First-principles data

- Sn$_2$SbTe (R$\bar{3}$m): DFT-r2SCAN (remark: on (0001)) potential of zero charge in r2SCAN 0.25 V, double layer's capacitance in r2SCAN 13.0 μF/cm²